{"compound": "CsLuS2", "space_group": "R-3m", "system": "at 300 K", "method": "r²SCAN+rVV10", "wavenumber below which modes carry 50% of the heat in a polycrystal with 100 nm grains [cm-1]": 61, "wavenumber below which modes carry 90% of the heat in a polycrystal with 100 nm grains [cm-1]": 116}
{"compound": "La2TeS2", "space_group": "P-3m1", "system": "(01-11) surface, ending in S over La", "method": "r²SCAN+rVV10", "displacement of surface sulfur atoms away from the middle of the slab [angstrom]": 0.04}